Simulation summary

Within DFT (PBE), Al4 Cu1 Ru1 (I422, tetragonal) is found to have a unit cell volume of 185.9 Å³ and a number of atoms in the cell of 12.

Ga1 Ir4 Mg1 Zn2 (P4/mmm, tetragonal) was studied in r2SCAN meta-GGA, where its unit cell volume (8 atoms) equals 110.7 Å³.